First-principles data

With r2SCAN+rVV10, we obtain for LaNiBi2 in P4/nmm an imaginary part of the interband dielectric function at 3 eV of 11 and an imaginary part of the interband dielectric function at 5 eV of 9.5.
Calculations on La$_2$SbP in P4/mmm with r2SCAN+rVV10 yield an imaginary part of the interband dielectric function at 3 eV of 9.7 and an imaginary part of the interband dielectric function at 5 eV of 8.1.
With r²SCAN, we obtain for terbium nickel silicide (TbNiSi$_2$) in Cmcm an imaginary part of the interband dielectric function at 0.5 eV of 37, an imaginary part of the interband dielectric function at 0.75 eV of 21, an imaginary part of the interband dielectric function at 1 eV of 16, an imaginary part of the interband dielectric function at 1.25 eV of 16, an imaginary part of the interband dielectric function at 1.5 eV of 17 and an imaginary part of the interband dielectric function at 2 eV of 18.
With r²SCAN, we obtain for Mg3Pd12In in P4/mmm an imaginary part of the interband dielectric function at 0.5 eV of 108, an imaginary part of the interband dielectric function at 0.75 eV of 54, an imaginary part of the interband dielectric function at 1 eV of 25, an imaginary part of the interband dielectric function at 1.25 eV of 17, an imaginary part of the interband dielectric function at 1.5 eV of 18 and an imaginary part of the interband dielectric function at 2 eV of 18.
With r²SCAN, we obtain for La2Pd2Ag3 in C2/m an imaginary part of the interband dielectric function at 3 eV of 11 and an imaginary part of the interband dielectric function at 5 eV of 6.9.
With r²SCAN, we obtain for intermetallic Sc$_4$IrZnGa$_2$ in R$\bar{3}$m an imaginary part of the interband dielectric function at 3 eV of 14 and an imaginary part of the interband dielectric function at 5 eV of 10.
Calculations on BaIrPdIn2 in P4/nmm with r²SCAN yield an imaginary part of the interband dielectric function at 0.5 eV of 49, an imaginary part of the interband dielectric function at 0.75 eV of 34, an imaginary part of the interband dielectric function at 1 eV of 31, an imaginary part of the interband dielectric function at 1.25 eV of 29, an imaginary part of the interband dielectric function at 1.5 eV of 20 and an imaginary part of the interband dielectric function at 2 eV of 16.
Calculations on intermetallic Ti$_3$VIr$_2$ in P$\bar{3}$m1 with r²SCAN yield an imaginary part of the interband dielectric function at 0.5 eV of 39, an imaginary part of the interband dielectric function at 0.75 eV of 32, an imaginary part of the interband dielectric function at 1 eV of 35, an imaginary part of the interband dielectric function at 1.25 eV of 34, an imaginary part of the interband dielectric function at 1.5 eV of 35 and an imaginary part of the interband dielectric function at 2 eV of 35.
Calculations on Al$_3$Au$_2$RhZrHf$_2$ in Amm2 with r²SCAN yield an imaginary part of the interband dielectric function at 3 eV of 14 and an imaginary part of the interband dielectric function at 5 eV of 9.1.
With r²SCAN, we obtain for lanthanum nickel indium boride (La$_4$Ni$_2$InB$_6$) in R$\bar{3}$m an imaginary part of the interband dielectric function at 0.5 eV of 45, an imaginary part of the interband dielectric function at 0.75 eV of 34, an imaginary part of the interband dielectric function at 1 eV of 27, an imaginary part of the interband dielectric function at 1.25 eV of 21, an imaginary part of the interband dielectric function at 1.5 eV of 20 and an imaginary part of the interband dielectric function at 2 eV of 24.
Calculations on TiCu4Zn3 in P4/mmm with r²SCAN yield an imaginary part of the interband dielectric function at 0.5 eV of 91, an imaginary part of the interband dielectric function at 0.75 eV of 47, an imaginary part of the interband dielectric function at 1 eV of 37, an imaginary part of the interband dielectric function at 1.25 eV of 24, an imaginary part of the interband dielectric function at 1.5 eV of 21 and an imaginary part of the interband dielectric function at 2 eV of 18.
Calculations on intermetallic ZrPt$_7$ in I4/mmm with r²SCAN yield an imaginary part of the interband dielectric function at 0.5 eV of 93, an imaginary part of the interband dielectric function at 0.75 eV of 84, an imaginary part of the interband dielectric function at 1 eV of 57, an imaginary part of the interband dielectric function at 1.25 eV of 49, an imaginary part of the interband dielectric function at 1.5 eV of 42 and an imaginary part of the interband dielectric function at 2 eV of 28.